Computed values

LiMnAs (space group P4/nmm) / DFT-r2SCAN / effective mass of holes in the a–b plane: 0.67 m0 / hole effective mass along the c axis: 8.2 m0
LiAgCl2 (space group P-4m2) / DFT-r2SCAN / effective mass of holes in the a–b plane: 3.2 m0 / hole effective mass along the c axis: 4.2 m0
Li4TiTe3O12 (space group P2) / DFT-r2SCAN / m*h (4° off [101]): 2.9 m0 / b-axis hole mass mh,b: 3.0 m0 / m*h (2° off [10−1]): 9.0 m0
CsSrYCl6 (space group P312) / r²SCAN+rVV10 / effective mass of holes in the a–b plane: 16 m0 / hole effective mass along the c axis: 8.5 m0
K2NaPmBr6 (space group P2_1/c) / r²SCAN+rVV10 / hole effective mass at 13 degrees from the crystallographic c direction: 2.9 m0 / b-axis hole mass mh,b: 7.2 m0 / hole effective mass at 13° from the a* axis: 8.5 m0
Ba2Cm(BO3)2Cl (space group P2_1/m) / DFT-r2SCAN / b-axis hole mass mh,b: 2.5 m0 / hole effective mass along a: 3.1 m0
C12H15N3O7S (space group P2_1) / r²SCAN+rVV10 / b-axis hole mass mh,b: 6.1 m0
TlBaUSe4 (space group I4mm) / r²SCAN+rVV10 / effective mass of holes in the a–b plane: 1.1 m0 / hole effective mass along the c axis: 0.51 m0